Computed values

We ran r²SCAN on V3W (space group Cmcm, No. 63) and found that its distance between nearest vanadium atoms is 2.59 angstrom and its first-neighbor distance r(V–W) is 2.61 angstrom.
When AgBS2O8 (space group P4/ncc) is calculated with r²SCAN, the elastic constant C11 is 51.2 GPa, the elastic constant C12 is 36.4 GPa, the elastic constant C13 is 20.1 GPa, the elastic constant C33 is 108 GPa, the elastic constant C44 is 6.4 GPa and the elastic constant C66 is 26.0 GPa.
When Hf8Al (space group I4/mmm) is calculated with r²SCAN, the bulk resistivity times mean free path along the axis where the product is largest is 18.3 ×10⁻¹⁶ Ω m².
We ran r²SCAN on SrPt2GaGe (space group P4/nmm) and found that its L* is 80, its CIE 1976 a* coordinate is 1, its CIE 1976 b* coordinate is 9 and its C* (CIELAB color) is 9.
When Na3LiWO5 (space group P-1, No. 2) (at 300 K) is calculated with r²SCAN, the cubic force at classical thermal amplitudes (% of harmonic) is 18, the 100 × τ_4ph⁻¹/τ_total⁻¹ for heat-carrying modes is 8 and the coherence contribution to lattice thermal conductivity in percent is 18.
We ran r2SCAN with HSE06 band edges on the point defect V_S in pirquitasite (silver zinc tin sulfide) (space group I-4, No. 82) (in the growth that favours it most) (remark: further charges may be stable) and found that its formation energy at the VBM for charge state +2 is 0.69 eV, its formation energy at the VBM for charge state +1 is 1.40 eV and its formation energy at the VBM for charge state 0 is 1.35 eV.
When alpha-hafnium oxide phosphate (space group C2/m, No. 12) is calculated with r²SCAN, the elastic constant C44 is 34.7 GPa, the elastic constant C55 is 64.4 GPa, the elastic constant C66 is 36.9 GPa, the elastic constant C15 is 21.9 GPa, the elastic constant C25 is -8.6 GPa and the elastic constant C35 is 40.7 GPa.
When CaPtF5 (space group C2/c) is calculated with HSE06, the electronic contribution to the dielectric constant is 2.72, the refr. index is 1.65, the optical anisotropy Δn is 0.341, the electronic zero-frequency reflectivity R(0) is 0.060 and the electronic polarizability is 9.68 Å³ per formula unit.
We ran r2SCAN with HSE06 band edges on the point defect Zn_Ge in stannite copper zinc germanium selenide (space group I-42m, No. 121) (remark: further charges may be stable) and found that its number of unpaired electrons in the -1 charge state is 1 and its number of unpaired electrons in the -2 charge state is 0.00.
We ran r2SCAN+rVV10 on orthorhombic Bi2Se3 (space group Pnma) and found that its theoretical energy gap is 1.27 eV. In experiments on Bi2Se3 (tetradymite, R-3m), the band gap is 0.27 eV (298 K).
When CaMg2Ni2 (space group I4/mmm) is calculated with r²SCAN, the L* is 84, the CIE 1976 a* coordinate is 1, the CIE 1976 b* coordinate is -1 and the C* (CIELAB color) is 1.
We ran r2SCAN + SOC on AgMnF4 (space group P2_1/c, No. 14) and found that its spin magnetisation is 0.60 T.
When RbMnPaN3 (space group P2_1/m, No. 11) is calculated with r²SCAN, the magnetization M is 0.00 Bohr magnetons per atom.
When HgCoC4N4S4 (space group C2, No. 5) is calculated with HSE06, the theoretical widest gap in the density of states around EF is 3.399 eV, the theoretical energy gap between occupied and unoccupied states is 3.399 eV and the largest atomic spin magnetic moment is 2.662 μ_B.
When Tl2ScGaCl6 (space group R-3, No. 148) is calculated with r2SCAN+rVV10, the energy above the ground-state hull is 62 meV atom⁻¹, the cohesive energy (E_coh) is 3.64 eV/atom, the D_calc is 4.39 g/cm³ and the E_form (SOC) is -1.616 eV/atom.
When rock-salt europium selenide (space group Fm-3m, No. 225) is calculated with HSE06, the μ_spin(Eu) is 6.92 μ_B. Experimentally, it has an ordered moment of 6.96 μB (NaCl type, for Eu, extrapolated to 0 K).